Simulation summary

[a learned potential, harmonic, on a structure that the potential relaxed and DFT didn't] orthorhombic NaMgCl3 (Pnma), element: Na: upper-to-lower edge frequency ratio of the lowest phonon band gap (machine-learning potential, 1 if no gap) = 1, EZP (ML potential) = 32.2 meV per atom, S_vib (298 K, MLIP) = 164.5 J/(mol K), MLIP-predicted mean sodium phonon frequency = 137 1/cm, √⟨u²⟩ per Cartesian direction for Na at T = 298 K (machine-learned force field) = 0.166 angstrom
[a learned potential, harmonic, on a structure that the potential relaxed and DFT didn't] rhombohedral CsHg2I5 (R3), element: Cs: upper-to-lower edge frequency ratio of the lowest phonon band gap (machine-learning potential, 1 if no gap) = 1.68, EZP (ML potential) = 11.9 meV per atom, S_vib (298 K, MLIP) = 491.2 J/(mol K), MLIP-predicted mean cesium phonon frequency = 27 1/cm, √⟨u²⟩ per Cartesian direction for Cs at T = 298 K (machine-learned force field) = 0.319 angstrom
[PET-MAD, harmonic (on a structure that the potential relaxed and DFT didn't)] hexagonal LiTaNb2Se6 (P6322): upper-to-lower edge frequency ratio of the lowest phonon band gap (machine-learning potential, 1 if no gap) = 1.13, EZP (ML potential) = 30.9 meV per atom, S_vib (298 K, MLIP) = 340 J/(mol K), constant-volume heat capacity CV at 298 K (MLIP, harmonic approximation) = 235 J/(mol K)
[PET-OMat, harmonic, on a structure that the potential relaxed and DFT didn't] orthorhombic InTaS3I (Cmc21): upper-to-lower edge frequency ratio of the lowest phonon band gap (machine-learning potential, 1 if no gap) = 1.25, EZP (ML potential) = 33.2 meV per atom, S_vib (298 K, MLIP) = 222.0 J/(mol K)
[a learned potential, harmonic, on a structure that the potential relaxed and DFT didn't] IrZn2 (Cmcm), element: Zn: upper-to-lower edge frequency ratio of the lowest phonon band gap (machine-learning potential, 1 if no gap) = 1, EZP (ML potential) = 28.7 meV per atom, S_vib (298 K, MLIP) = 104.7 J/(mol K), MLIP-predicted mean zinc phonon frequency = 173 1/cm, √⟨u²⟩ per Cartesian direction for Zn at T = 298 K (machine-learned force field) = 0.078 angstrom
[PET-MAD, harmonic (on a structure that the potential relaxed and DFT didn't)] tetragonal LaMg2Pt2 (I4/mmm), element: La: upper-to-lower edge frequency ratio of the lowest phonon band gap (machine-learning potential, 1 if no gap) = 1.06, EZP (ML potential) = 27.8 meV per atom, S_vib (298 K, MLIP) = 194.5 J/(mol K), constant-volume heat capacity CV at 298 K (MLIP, harmonic approximation) = 117.5 J/(mol K), MLIP-predicted mean lanthanum phonon frequency = 88 1/cm, √⟨u²⟩ per Cartesian direction for La at T = 298 K (machine-learned force field) = 0.098 angstrom
[PET-MAD, harmonic (on a structure that the potential relaxed and DFT didn't)] tetragonal La2Ge2Br (I41/amd): upper-to-lower edge frequency ratio of the lowest phonon band gap (machine-learning potential, 1 if no gap) = 1, EZP (ML potential) = 20.9 meV per atom, S_vib (298 K, MLIP) = 210.5 J/(mol K), constant-volume heat capacity CV at 298 K (MLIP, harmonic approximation) = 121.5 J/(mol K)
[a learned potential, harmonic, on a structure that the potential relaxed and DFT didn't] orthorhombic CsCaLaTe3 (Cmcm), element: Cs: upper-to-lower edge frequency ratio of the lowest phonon band gap (machine-learning potential, 1 if no gap) = 1.38, EZP (ML potential) = 18.1 meV per atom, S_vib (298 K, MLIP) = 297.0 J/(mol K), MLIP-predicted mean cesium phonon frequency = 44 1/cm, √⟨u²⟩ per Cartesian direction for Cs at T = 298 K (machine-learned force field) = 0.217 angstrom
[a learned potential, harmonic, on a structure that the potential relaxed and DFT didn't] Pd2AgH2 (P3m1): upper-to-lower edge frequency ratio of the lowest phonon band gap (machine-learning potential, 1 if no gap) = 3.65, EZP (ML potential) = 88.0 meV per atom, S_vib (298 K, MLIP) = 127.5 J/(mol K)
[PET-OMat, harmonic (on a structure that the potential relaxed and DFT didn't)] triclinic Lu5YCr2O12 (P1), element: Cr: upper-to-lower edge frequency ratio of the lowest phonon band gap (machine-learning potential, 1 if no gap) = 1.05, EZP (ML potential) = 61.2 meV per atom, S_vib (298 K, MLIP) = 406 J/(mol K), constant-volume heat capacity CV at 298 K (MLIP, harmonic approximation) = 396 J/(mol K), MLIP-predicted mean chromium phonon frequency = 306 1/cm, √⟨u²⟩ per Cartesian direction for Cr at T = 298 K (machine-learned force field) = 0.059 angstrom
[a learned potential, harmonic, on a structure that the potential relaxed and DFT didn't] cubic Na3Al3B4O12 (I-43d), element: Na: upper-to-lower edge frequency ratio of the lowest phonon band gap (machine-learning potential, 1 if no gap) = 1.09, EZP (ML potential) = 101.4 meV per atom, S_vib (298 K, MLIP) = 367 J/(mol K), MLIP-predicted mean sodium phonon frequency = 186 1/cm, √⟨u²⟩ per Cartesian direction for Na at T = 298 K (machine-learned force field) = 0.156 angstrom
[PET-MAD, harmonic (on a structure that the potential relaxed and DFT didn't)] orthorhombic Th3Ir3Pd2 (Cmcm): upper-to-lower edge frequency ratio of the lowest phonon band gap (machine-learning potential, 1 if no gap) = 1, EZP (ML potential) = 18.6 meV per atom, S_vib (298 K, MLIP) = 361.6 J/(mol K), constant-volume heat capacity CV at 298 K (MLIP, harmonic approximation) = 195.2 J/(mol K)
[PET-MAD, harmonic (on a structure that the potential relaxed and DFT didn't)] Ba3Hg2Cd6Zn4 (I4/mmm): upper-to-lower edge frequency ratio of the lowest phonon band gap (machine-learning potential, 1 if no gap) = 1, EZP (ML potential) = 15.5 meV per atom, S_vib (298 K, MLIP) = 754 J/(mol K), constant-volume heat capacity CV at 298 K (MLIP, harmonic approximation) = 369 J/(mol K)
[PET-OMAD, harmonic (on a structure that the potential relaxed and DFT didn't)] tetragonal CuBe2InTe4 (I-4): upper-to-lower edge frequency ratio of the lowest phonon band gap (machine-learning potential, 1 if no gap) = 1.07, EZP (ML potential) = 35.9 meV per atom, S_vib (298 K, MLIP) = 283.2 J/(mol K), constant-volume heat capacity CV at 298 K (MLIP, harmonic approximation) = 180.0 J/(mol K)
[PET-OMat, harmonic, on a structure that the potential relaxed and DFT didn't] hexagonal YCo3Zn2 (P6/mmm): upper-to-lower edge frequency ratio of the lowest phonon band gap (machine-learning potential, 1 if no gap) = 1, EZP (ML potential) = 30.4 meV per atom, S_vib (298 K, MLIP) = 204.6 J/(mol K)
[a learned potential, harmonic, on a structure that the potential relaxed and DFT didn't] orthorhombic Ge4Ir2S5 (Cmc21): upper-to-lower edge frequency ratio of the lowest phonon band gap (machine-learning potential, 1 if no gap) = 1.08, EZP (ML potential) = 44.3 meV per atom, S_vib (298 K, MLIP) = 283 J/(mol K)
[PET-MAD, harmonic (on a structure that the potential relaxed and DFT didn't)] tetragonal Zr6RuRhCu (I4cm): upper-to-lower edge frequency ratio of the lowest phonon band gap (machine-learning potential, 1 if no gap) = 1, EZP (ML potential) = 22.9 meV per atom, S_vib (298 K, MLIP) = 361.8 J/(mol K), constant-volume heat capacity CV at 298 K (MLIP, harmonic approximation) = 216.9 J/(mol K)
[a learned potential, harmonic, on a structure that the potential relaxed and DFT didn't] cubic PdAsS (P213): upper-to-lower edge frequency ratio of the lowest phonon band gap (machine-learning potential, 1 if no gap) = 1.06, EZP (ML potential) = 37.1 meV per atom, S_vib (298 K, MLIP) = 88.2 J/(mol K)
[PET-MAD, harmonic, on a structure that the potential relaxed and DFT didn't] monoclinic ThB2P2O10 (Pc): upper-to-lower edge frequency ratio of the lowest phonon band gap (machine-learning potential, 1 if no gap) = 1.05, EZP (ML potential) = 101.7 meV per atom, S_vib (298 K, MLIP) = 256 J/(mol K)
[PET-MAD, harmonic (on a structure that the potential relaxed and DFT didn't)] orthorhombic HfZrH (Cmme), element: H: upper-to-lower edge frequency ratio of the lowest phonon band gap (machine-learning potential, 1 if no gap) = 5.74, EZP (ML potential) = 99.9 meV per atom, S_vib (298 K, MLIP) = 80.7 J/(mol K), constant-volume heat capacity CV at 298 K (MLIP, harmonic approximation) = 49.8 J/(mol K), MLIP-predicted mean hydrogen phonon frequency = 1366 1/cm, √⟨u²⟩ per Cartesian direction for H at T = 298 K (machine-learned force field) = 0.124 angstrom
[a learned potential, harmonic, on a structure that the potential relaxed and DFT didn't] NBrO2F6 (C2/m): upper-to-lower edge frequency ratio of the lowest phonon band gap (machine-learning potential, 1 if no gap) = 1.05, EZP (ML potential) = 68.1 meV per atom, S_vib (298 K, MLIP) = 281 J/(mol K)
[a learned potential, harmonic, on a structure that the potential relaxed and DFT didn't] monoclinic Tl8Co3Cl14 (C2): upper-to-lower edge frequency ratio of the lowest phonon band gap (machine-learning potential, 1 if no gap) = 1.34, EZP (ML potential) = 21.2 meV per atom, S_vib (298 K, MLIP) = 1190 J/(mol K)
[PET-OMAD, harmonic (on a structure that the potential relaxed and DFT didn't)] hexagonal Pt2HgTe (P-6m2), element: Te: upper-to-lower edge frequency ratio of the lowest phonon band gap (machine-learning potential, 1 if no gap) = 1, EZP (ML potential) = 18.9 meV per atom, S_vib (298 K, MLIP) = 182.8 J/(mol K), constant-volume heat capacity CV at 298 K (MLIP, harmonic approximation) = 97.6 J/(mol K), MLIP-predicted mean tellurium phonon frequency = 121 1/cm, √⟨u²⟩ per Cartesian direction for Te at T = 298 K (machine-learned force field) = 0.085 angstrom
[a learned potential, harmonic, on a structure that the potential relaxed and DFT didn't] Zn2SbN3 (Imm2), element: Sb: upper-to-lower edge frequency ratio of the lowest phonon band gap (machine-learning potential, 1 if no gap) = 1.49, EZP (ML potential) = 69.1 meV per atom, S_vib (298 K, MLIP) = 118.2 J/(mol K), MLIP-predicted mean antimony phonon frequency = 210 1/cm, √⟨u²⟩ per Cartesian direction for Sb at T = 298 K (machine-learned force field) = 0.061 angstrom